At the DFT (r2SCAN) level, BaSrMgAsP (Cmc21) shows a Kurtz–Perry effective second-harmonic generation coefficient dKP of 11.9 pm/V, a largest nonlinear optical coefficient d with fundamental and second harmonic polarised in the same direction of 28.8 pm/V and a Miller δ of 0.044 pm/V.

According to DFT (r2SCAN), Sr3WN4 (Pmn21) has a Kurtz–Perry effective second-harmonic generation coefficient dKP of 5.99 pm/V, a largest nonlinear optical coefficient d with fundamental and second harmonic polarised in the same direction of 10.1 pm/V and a Miller δ of 0.127 pm/V.

At the DFT (r2SCAN) level, BaAg2SiSe2S2 (C2) shows a Kurtz–Perry effective second-harmonic generation coefficient dKP of 7.60 pm/V, a largest nonlinear optical coefficient d with fundamental and second harmonic polarised in the same direction of 12.3 pm/V and a Miller δ of 0.055 pm/V.

According to DFT (r2SCAN), K3B6O10Br (R3m) has a Kurtz–Perry effective second-harmonic generation coefficient dKP of 0.79 pm/V, a largest nonlinear optical coefficient d with fundamental and second harmonic polarised in the same direction of 1.11 pm/V and a Miller δ of 0.239 pm/V.